Task: estimate the r2SCAN+rVV10 result for TiN(100)/1L-MoSSe (Se side down).
Answer: work of adhesion W_adh for rigid separation 0.627 J/m^2, vertical distance between the monolayer and the surface 3.08 Å, work function Φ of the contact 2.86 eV and vacuum level shift on adding the 2D layer 1.78 eV

Task: estimate the r2SCAN+rVV10 result for monolayer MoSSe (S side down) on Ru(10-10).
Answer: work of adhesion W_adh for rigid separation 1.75 J/m^2, vertical distance between the monolayer and the surface 2.08 Å, work function Φ of the contact 4.84 eV and vacuum level shift on adding the 2D layer -0.565 eV

Task: estimate the r2SCAN+rVV10 result for NiAl(110)/1L-SnSe2 (remark: the sheet didn't stay whole).
Answer: work of adhesion W_adh for rigid separation 4.20 J/m^2, vertical distance between the monolayer and the surface 1.95 Å, work function Φ of the contact 4.89 eV and vacuum level shift on adding the 2D layer 0.607 eV

Q: What does r2SCAN+rVV10 give for IrO2(110)/1L-MoSe2?
A: The work of adhesion W_adh for rigid separation is 0.513 J/m^2, the vertical distance between the monolayer and the surface is 2.25 Å, the work function Φ of the contact is 6.14 eV and the vacuum level shift on adding the 2D layer is -0.852 eV.

Q: What does r2SCAN+rVV10 give for Ni(111)/1L-MoSe2?
A: The work of adhesion W_adh for rigid separation is 1.212 J/m^2, the vertical distance between the monolayer and the surface is 2.289 Å, the work function Φ of the contact is 5.030 eV and the vacuum level shift on adding the 2D layer is -0.467 eV.

Q: What does r2SCAN+rVV10 give for CoSi2(111)/1L-antimonene?
A: The work of adhesion W_adh for rigid separation is 0.428 J/m^2, the vertical distance between the monolayer and the surface is 2.852 Å, the work function Φ of the contact is 5.022 eV and the vacuum level shift on adding the 2D layer is -0.489 eV.

Q: What does r2SCAN+rVV10 give for TiSe2/1L-MoSe2?
A: The work of adhesion W_adh for rigid separation is 0.287 J/m^2, the vertical distance between the monolayer and the surface is 3.434 Å, the work function Φ of the contact is 5.480 eV and the vacuum level shift on adding the 2D layer is -0.129 eV.

Q: What does r2SCAN+rVV10 give for monolayer MoS2 on Mg(10-10)?
A: The work of adhesion W_adh for rigid separation is 0.649 J/m^2, the vertical distance between the monolayer and the surface is 2.36 Å and the work function Φ of the contact is 3.77 eV.